Computed values

r²SCAN predicts that Ta2NbP3 [P-62c] has a cell volume of 215.0 Å³ and a number of formula units Z of 2.
vdW-DF2 gives Hf₂V₂C₃N [R3̄m, no. 166] a cell volume (hexagonal axes) of 269.3 Å³ and a number of atoms in the cell of 24.
Stillinger-Weber (force field) gives CdHgZn₂Te₃Se [Cm, no. 8] a cell volume of 471.2 Å³ and a number of formula units Z of 2.
BLYP gives Nb₂Ru [I4/mmm, no. 139] a cell volume (6 atoms) of 105.3 Å³.
r²SCAN predicts that Ni5AgZn6 [Cmmm] has a cell volume of 293.0 Å³ and a number of formula units Z of 2.
r²SCAN predicts that La₄Pt₃Cu [Pmm2, no. 25] has a cell volume of 202.7 Å³ and a number of atoms in the cell of 8.
r²SCAN gives NbVP [Pnma, no. 62] a cell volume of 167.3 Å³, a number of atoms in the cell of 12 and a volume per atom of 13.94 Å³.
r²SCAN gives perovskite YGaO₃ a cell volume (20 atoms) of 219.6 Å³.